Calculations on Cs2RbOsO4 (C2) with r2SCAN meta-GGA yield a conduction-band density-of-states effective mass of 1.4 mₑ, a conduction band effective density of states N_c at 300 K of 4.1e+19 cm^-3, a CB1–CB2 separation within the CBM spin channel of 0.12 eV, an energy separation to the opposite-spin conduction band minimum of 0.25 eV, a hole effective mass m_h* of 20 mₑ and a density of states effective mass of holes of 9.0 mₑ.
Calculations on potassium nickel oxide (KNi₂O₄) (P1̄, no. 2) with r²SCAN+U yield a conduction-band density-of-states effective mass of 3.1 mₑ, a conduction band effective density of states N_c at 300 K of 1.3e+20 cm^-3, a CB1–CB2 separation within the CBM spin channel of 0.07 eV, a hole effective mass m_h* of 5.3 mₑ, a density of states effective mass of holes of 10 mₑ and an effective density of states for holes at T = 300 K of 8.2e+20 cm^-3.
With r2SCAN meta-GGA, we obtain for Rb2SeOF4 (Cmcm) a conduction-band density-of-states effective mass of 7.3 mₑ, a conduction band effective density of states N_c at 300 K of 5e+20 cm^-3, an energy separation to the next conduction band of 0.00 eV, a hole effective mass m_h* of 17 mₑ, a density of states effective mass of holes of 21 mₑ and an effective density of states for holes at T = 300 K of 2.4e+21 cm^-3.
With r2SCAN meta-GGA, we obtain for RbRh(SO₄)₂ (C2/m, no. 12) a conduction-band density-of-states effective mass of 7.5 mₑ, a conduction band effective density of states N_c at 300 K of 5.1e+20 cm^-3, an energy separation to the next conduction band of 0.40 eV, a hole effective mass m_h* of 3.5 mₑ, a density of states effective mass of holes of 10 mₑ and an effective density of states for holes at T = 300 K of 8.2e+20 cm^-3.
Calculations on bismuth iron oxide (Bi₂₅FeO₃₉) (P1, no. 1) with r²SCAN+U yield a conduction-band density-of-states effective mass of 0.91 mₑ, a conduction band effective density of states N_c at 300 K of 2.2e+19 cm^-3, a CB1–CB2 separation within the CBM spin channel of 0.01 eV, an energy separation to the opposite-spin conduction band minimum of 0.05 eV, a hole effective mass m_h* of 3.5 mₑ and a density of states effective mass of holes of 2.2 mₑ.
With r²SCAN+rVV10, we obtain for MgSb₄Te₇ (P3̄m1, no. 164) a conduction-band density-of-states effective mass of 0.46 mₑ, a conduction band effective density of states N_c at 300 K of 7.9e+18 cm^-3, an energy separation to the next conduction band of 0.00 eV, a hole effective mass m_h* of 0.20 mₑ, a density of states effective mass of holes of 0.18 mₑ and an effective density of states for holes at T = 300 K of 1.9e+18 cm^-3.
Calculations on Ca5P4 (Cmce) with r2SCAN meta-GGA yield a conduction-band density-of-states effective mass of 6.0 mₑ, a conduction band effective density of states N_c at 300 K of 3.7e+20 cm^-3, an energy separation to the next conduction band of 0.00 eV, a hole effective mass m_h* of 0.76 mₑ, a density of states effective mass of holes of 1.0 mₑ and an effective density of states for holes at T = 300 K of 2.7e+19 cm^-3.
Calculations on C14H11Cl2N (P21) with r²SCAN+rVV10 yield a conduction-band density-of-states effective mass of 7.1 mₑ, a conduction band effective density of states N_c at 300 K of 4.7e+20 cm^-3, an energy separation to the next conduction band of 0.00 eV, a hole effective mass m_h* of 4.9 mₑ, a density of states effective mass of holes of 11 mₑ and an effective density of states for holes at T = 300 K of 9.2e+20 cm^-3.
With r²SCAN+U, we obtain for SrMgCo(PO₄)₂ (P1̄, no. 2) a conduction-band density-of-states effective mass of 27 mₑ, a conduction band effective density of states N_c at 300 K of 3.5e+21 cm^-3, a CB1–CB2 separation within the CBM spin channel of 0.03 eV, a density of states effective mass of holes of 22 mₑ, an effective density of states for holes at T = 300 K of 2.6e+21 cm^-3 and an E(VB) − E(VB−1) in the spin channel of the valence-band maximum of 0.00 eV.
With r²SCAN+rVV10, we obtain for potassium lithium thorium selenide (K₂Li₂ThSe₄) (C2/m, no. 12) a conduction-band density-of-states effective mass of 2.0 mₑ, a conduction band effective density of states N_c at 300 K of 7.2e+19 cm^-3, an energy separation to the next conduction band of 0.81 eV, a hole effective mass m_h* of 1.8 mₑ, a density of states effective mass of holes of 5.8 mₑ and an effective density of states for holes at T = 300 K of 3.5e+20 cm^-3.
With r²SCAN+U, we obtain for potassium iron molybdenum oxide (KFeMo₂O₈) (C2/c, no. 15) a conduction-band density-of-states effective mass of 7.8 mₑ, a conduction band effective density of states N_c at 300 K of 5.5e+20 cm^-3, a CB1–CB2 separation within the CBM spin channel of 0.00 eV, a hole effective mass m_h* of 8.1 mₑ, a density of states effective mass of holes of 11 mₑ and an effective density of states for holes at T = 300 K of 9.7e+20 cm^-3.
Calculations on RaNi₃V₂O₈(OH)₂ (R3̄m, no. 166) with r²SCAN+U yield a conduction-band density-of-states effective mass of 8.6 mₑ, a conduction band effective density of states N_c at 300 K of 6.3e+20 cm^-3, a CB1–CB2 separation within the CBM spin channel of 0.00 eV, a hole effective mass m_h* of 7.6 mₑ, a density of states effective mass of holes of 9.1 mₑ and an effective density of states for holes at T = 300 K of 6.9e+20 cm^-3.